{"formula": "CaNi4Zn8", "sg": "I4/mmm", "xc": "r2SCAN", "closest Ni–Zn contact distance [Å]": 2.47, "closest Ca–Zn contact distance [Å]": 2.88}
{"formula": "NbCoPt₂", "sg": "Pmmn", "xc": "r2SCAN", "closest Nb–Pt contact distance [Å]": 2.69, "closest Co–Pt contact distance [Å]": 2.70}